DFT results

PBEsol run on CuAu-type In0.5Ga0.5P finished: m_h* (harmonic average over directions) = 0.161 mₑ, Hill-averaged shear modulus G_H = 40.49 GPa, Young's modulus (Voigt–Reuss–Hill average) = 102.9 GPa, elastic stiffness coefficient c11 = 136.0 GPa, elastic stiffness coefficient c12 = 30.10 GPa
PBEsol run on zincblende CdSe in F-43m, cubic finished: m_h* (harmonic average over directions) = 0.130 mₑ, Hill-averaged shear modulus G_H = 15.31 GPa, Young's modulus (Voigt–Reuss–Hill average) = 41.86 GPa, elastic stiffness coefficient c11 = 63.95 GPa, elastic stiffness coefficient c12 = 46.71 GPa; vs experiment: CdSe (F-43m): Young's modulus = 53 GPa (film, on GaSb (211)B substrate, nanoindentation); CdSe (P63mc): hole mass = 0.6 m_e, shear modulus = 15.3 GPa
r²SCAN run on thortveitite-type Y2Si2O7, +2.25% shear strain between [010] and [100] (remark: doubtful: the differences between the cells may be largely numerical noise or rounding) finished: m_h* (harmonic average over directions) = 2.696 mₑ
r²SCAN run on AlBN2 in Amm2, orthorhombic, at 0.5 GPa (remark: doubtful) finished: m_h* (harmonic average over directions) = 1.846 mₑ
PBEsol run on GePbC2 in P-4m2, tetragonal finished: m_h* (harmonic average over directions) = 0.120 mₑ, Hill-averaged shear modulus G_H = 93.02 GPa, Young's modulus (Voigt–Reuss–Hill average) = 227.1 GPa, elastic stiffness coefficient c11 = 283.7 GPa, elastic stiffness coefficient c12 = 31.31 GPa
PBE run on rhombohedral Al4C3, at 15 GPa finished: m_h* (harmonic average over directions) = 0.784 mₑ
PBEsol run on Na3As-type Li3P finished: m_h* (harmonic average over directions) = 0.650 mₑ, Hill-averaged shear modulus G_H = 35.46 GPa, Young's modulus (Voigt–Reuss–Hill average) = 82.54 GPa, elastic stiffness coefficient c11 = 101.9 GPa, elastic stiffness coefficient c12 = 22.07 GPa
PBE+D3(BJ) run on CdI2-type MgI2 in P-3m1, sheet, 1 layer finished: m_h* (harmonic average over directions) = 0.579 mₑ
WC run on B1 SrTe finished: m_h* (harmonic average over directions) = 0.328 mₑ
PBE run on zincblende ZnS in F-43m, cubic finished: m_h* (harmonic average over directions) = 0.364 mₑ; vs experiment: hole mass = 0.59 m_e (zincblende, 300 K)
PBE run on zincblende InP in F-43m, cubic, -1.5% uniaxial strain along [001] finished: m_h* (harmonic average over directions) = 0.089 mₑ, E_strain = 1.019 meV/atom, stress along the uniaxial loading direction (positive for tension) = -0.802 GPa; vs experiment: unstrained InP (F-43m): hole mass = 0.4 m_e (averaged)
PBEsol run on AlPN2 in R3m, rhombohedral (remark: doubtful: the gap is so narrow that the bands may be inverted) finished: m_h* (harmonic average over directions) = 0.440 mₑ